First-principles data

According to HSE06+D3, beta-O (R-3m) (+2% (0001) biaxial strain) has a total magnetic moment per atom of 1.00 Bohr magnetons per atom.
At the r2SCAN level, Fe2Rh5Si (Pbam) shows a maximum local magnetic moment of 3.41 Bohr magnetons, a magnetization of 1.08 T, an absolute DOS spin polarization at EF of 11 % and a FM stabilisation energy against the most favourable competing order of 71 meV per magnetic atom.
According to r2SCAN+rVV10, CsCeSnSe3 (P21/m) has an E_above_hull of 23 meV/atom, a crystal binding energy relative to isolated atoms of 4.27 eV/atom, a crystallographic density Dx of 4.79 g/cc and a formation enthalpy with spin-orbit coupling of -1.482 eV/atom.
According to r2SCAN, Cu2NiSi (I-4m2) has a principal EFG component Vzz at the Ni site of 1.75 ×10²¹ V/m², an electric field gradient asymmetry η at the nickel nucleus of 0.00, a magnitude of CQ(Ni) of 6.84 MHz, a Ni NQR frequency ν_NQR (highest line) of 3.42 MHz, a principal EFG component Vzz at the Si site of -0.43 ×10²¹ V/m² and an electric field gradient asymmetry η at the silicon nucleus of 0.00.
According to r2SCAN, Ti3VIn2N2 (P3m1) has a total magnetic moment per atom of 0.00 Bohr magnetons per atom.
At the HSE06 level, FeCo4Ga5 (P4/mmm) (remark: doubtful: the run may have ended in a false, metastable or unconverged electronic or spin state) shows an electronic DOS in a window of about ±0.2 eV centered on the Fermi energy of 0.224 states/eV per atom, a spin polarization near EF of -3.37 % and a maximum local spin moment of 0.961 Bohr magnetons.
At the r2SCAN level, Sr5Cu2O8 (I4/mmm) shows an E_above_hull of 36 meV/atom, a crystal binding energy relative to isolated atoms of 4.90 eV/atom and a crystallographic density Dx of 5.43 g/cc.
At the r2SCAN+rVV10 level, Cr(O2)F4 (P-1) shows a Cr 3d orbital occupancy per atom of 3.7, an occupied Cr 3d band centre relative to the VBM of -3.90 eV, an O 2p orbital occupancy per atom of 3.7, an occupied O 2p band centre relative to the VBM of -4.85 eV, a F 2p orbital occupancy per atom of 5.5 and an occupied F 2p band centre relative to the VBM of -4.32 eV.
According to LDA, TiSn2S6 (P-31m) (remark: without LO-TO splitting) has a highest Γ-point phonon frequency of 338 cm⁻¹.
At the r2SCAN level, Mn2Pd4InPb (R-3m) shows an electronic DOS in a window of about ±0.2 eV centered on the Fermi energy of 0.380 states/eV per atom, a spin polarization near EF of -12.23 % and a maximum local spin moment of 4.319 Bohr magnetons.
At the r2SCAN+rVV10 level, BaPdAuBi2 (P21/m) shows an unscreened Drude plasma frequency ħω_p of 3.64 eV, a minimum Drude plasma frequency over polarization directions of 2.67 eV, a lowest plasmon energy ħω_pl of 10.79 eV, a solar absorptance of an opaque sample of 45 %, a luminous transmittance T_lum for a 10 nm thin film of 31 % and a bandwidth of hyperbolic dispersion of 0.00 eV.
At the r2SCAN+U and HSE06 level, Zn3Mn9O16 (P-4m2) shows a maximum polar-mode LO frequency ωLO of 721 cm⁻¹.
According to r2SCAN, CaIn2O4 (Cmcm) (absolute temperature 600 K) has a median mean free path (MFP) of heat-conducting phonons of 9.8 nm, a median phonon group velocity (heat-carrying modes) of 3.0 km/s and a median τph (heat carriers) of 2.8 ps.
At the r2SCAN level, Sr2Ag2Au (C2/m) shows a reflectance dip wavelength of 610 nm and a minimum reflectance of the dip of 54 %.
According to r2SCAN, Au3ScO6 (P-1) has an electron effective mass me* at 7° to [1−10] of 0.98 mₑ, an electron effective mass at 7° from c* of 3.4 mₑ and an electron effective mass me* at 14° to [110] of 24 mₑ.
According to r2SCAN, Sc6NiBi2 (P-62m) has a Bi 6p orbital occupancy per atom of 4.0 and a barycentre of the filled part of the Bi 6p band referenced to the Fermi energy of -3.32 eV.